Computed values

Task: estimate the r2SCAN+rVV10 with HSE06 band edges result for Ag2MoO4 (111) [Fd-3m] covered by In (101) [I4/mmm] (remark: this method failed a lab check: a barrier's change between two metals on one substrate).
Answer: n-type Schottky barrier 0.957 eV and p-type Schottky barrier 2.54 eV

Task: estimate the r2SCAN+rVV10 with HSE06 band edges result for Ag2ZnSnS4 (110) [I-42m] covered by NiSb (10-11) [P6_3/mmc] (remark: this method failed a lab check: a barrier's change between two metals on one substrate).
Answer: n-type Schottky barrier 0.588 eV and p-type Schottky barrier 0.737 eV

Q: What does r2SCAN+rVV10 with HSE06 band edges give for BeO (10-10) [P6_3mc] covered by ScPt3 (100) [Pm-3m] (remark: this method failed a lab check: a barrier's change between two metals on one substrate)?
A: The n-type Schottky barrier is 5.12 eV and the p-type Schottky barrier is 4.47 eV.

Q: What does r2SCAN+rVV10 with HSE06 band edges give for CuPd (110)/β-YF3-structured YF3 (001)?
A: The n-type Schottky barrier is 4.75 eV.

Q: What does r2SCAN with HSE06 band edges give for YCo5 on 4H-SiC(000-1) (remark: this method failed its lab check)?
A: The n-type Schottky barrier is 1.49 eV and the p-type Schottky barrier is 1.65 eV.

Q: What does r2SCAN+rVV10 with HSE06 band edges give for CdSnP2 (110) [I-42d] covered by Au (110) [Fm-3m] (remark: this method failed a lab check: a barrier's change between two metals on one substrate)?
A: The n-type Schottky barrier is 0.414 eV and the p-type Schottky barrier is 0.785 eV.

Task: estimate the r2SCAN+rVV10 with HSE06 band edges result for Y3Al5O12 (100) [Ia-3d] covered by MgAu (100) [Pm-3m] (remark: this method failed a lab check: a barrier's change between two metals on one substrate).
Answer: n-type Schottky barrier 0.98 eV and p-type Schottky barrier 5.26 eV

Q: What does r2SCAN with HSE06 band edges give for a Ti3Cu4/AlGaAs2 (110) stack (remark: this method failed its lab check)?
A: The n-type Schottky barrier is 0.78 eV and the p-type Schottky barrier is 0.96 eV.